DFT results

La24OTe45I [No. 8] by r²SCAN → cell volume 4670 Å³, number of formula units Z 2
NbTaAg2O6 [No. 146] by GGA-PBE → cell volume V (hexagonal axes) 376.6 Å³, number of formula units Z 3
Pt3S2Se4 [No. 164] by rev-vdW-DF2 → cell volume (9 atoms) 181.5 Å³
Na2CdSiSe2S2 [C2] by r²SCAN → unit cell volume (Z = 2) 362.1 Å³, volume per atom 22.63 Å³
Cs2AgTaSe4 [Fddd] by r2SCAN+rVV10 → conventional cell volume 2210 Å³, number of formula units Z 8
Cd4ZnS5 [I-4m2] by PET-OMAD-S (machine-learned potential) → volume of the conventional unit cell 470.9 Å³, number of formula units Z 2
ScGaN2 [No. 156] by GGA-PBEsol → volume of the unit cell 51.15 Å³, number of formula units Z 1
AgGeSbSe3 [No. 9] by r²SCAN → unit cell volume (Z = 4) 615.8 Å³
Ni2AuCu3 [P4/mmm] by MACE-MPA-0 (machine-learned potential) → unit cell volume (6 atoms) 75.94 Å³
Au2CaSi2 [No. 139] by HSE → unit cell volume 188.9 Å³, number of atoms in the cell 10
alpha-ReCsO4 by r²SCAN → volume of the conventional unit cell (Z = 4) 515.0 Å³
ScAgSe2 [No. 156] by r²SCAN → unit-cell volume 95.47 Å³, number of formula units Z 1, volume per atom 23.87 Å³